Calculations on Sn2NbTaZrHf in Aem2 with DFT-r2SCAN yield a density of 10.28 g/cm³, a mean distance to the nearest neighbour of 2.894 Å, a lattice constant a of 5.738 Å, a lattice constant b of 5.733 Å and a lattice constant c of 15.34 Å. Calculations on Zn2ZrGe2 in P-3m1 with r2SCAN+rVV10 yield a density of 6.70 g/cm³, an energy above competing phases of 88 meV/atom, a cohesive energy of 3.80 eV/atom and a states at Fermi level of 0.17 per eV per atom. Calculations on Te-Si-Ge glass (31 at.% Si and 20 at.% Ge, balance Te) with r2SCAN+rVV10 (remark: a learned potential made the glass) yield a density of 4.557 g/cm³, a Young's modulus of 28.696 GPa, a mean coordination of 2.990, a mean bond length of 2.543 Å and a formation energy of 0.061 eV/atom. Calculations on Mg4NiGe in Cmce with DFT-r2SCAN yield a density of 3.25 g/cm³, an energy above competing phases of 50 meV/atom, a cohesive energy of 2.75 eV/atom and a states at Fermi level of 0.42 per eV per atom.